We ran r2SCAN+rVV10 on K2AcUS4 in P2/m and found that its cell volume is 231.5 Å³ and its number of formula units Z is 1.

We ran MS1 on Co2VSi2 in I4/mmm and found that its cell volume is 120.6 Å³ and its number of atoms in the cell is 10.

We ran MS0 on La2RhNiB2N2 in P-4m2 and found that its cell volume (Z = 1) is 106.7 Å³.

We ran r2SCAN+D4 on Ca3Ga in Fm-3m and found that its cell volume is 479.7 Å³, its number of formula units Z is 4 and its volume per atom is 29.98 Å³.

When UPt2Sn in P6_3/mmc is calculated with PET-OMat-S (machine-learned potential) (remark: doubtful: it relaxed to a cell whose proportions differ from the given one's by over 8%), the cell volume (Z = 2) is 180.2 Å³ and the volume per atom is 22.53 Å³.

When tetragonal lead monoxide is calculated with rev-vdW-DF2, the cell volume (4 atoms) is 81.93 Å³.

We ran PET-OMat-S (machine-learned potential) on PbTaCSn in P3m1 and found that its cell volume is 86.37 Å³ and its number of atoms in the cell is 4.

When 4H-Au in P63/mmc is calculated with EAM (force field), the cell volume is 68.03 Å³ and the number of atoms in the cell is 4.

When NaIrS2 in R-3m is calculated with r2SCAN meta-GGA, the cell volume (hexagonal axes) is 258.9 Å³ and the number of atoms in the cell is 12.

When Gd3ScO6 in Cmc2_1 is calculated with r2SCAN meta-GGA, the cell volume (Z = 4) is 562.4 Å³.

When cesium hexachlorouranate(IV) in P-3m1 is calculated with r2SCAN meta-GGA, the cell volume (Z = 1) is 298.1 Å³ and the volume per atom is 33.12 Å³.

We ran r2SCAN+rVV10 on HgCdAs2P2 in C2 and found that its cell volume is 281.3 Å³, its number of formula units Z is 2 and its volume per atom is 23.44 Å³.